Computed values

LDA run on PdIn₂ [#225] finished: cell volume V (12 atoms) = 247.0 Å³, volume per atom = 20.58 Å³
r2SCAN run on BiSc₆Se₅ [#12] finished: cell volume V (Z = 2) = 514.8 Å³, volume per atom = 21.45 Å³
PBE run on Pb2O(SO4) [C2/m] finished: cell volume V (32 atoms) = 532.5 Å³
HSE06 run on K₂TiO₂(O₂) [#63] finished: cell volume V (28 atoms) = 418.6 Å³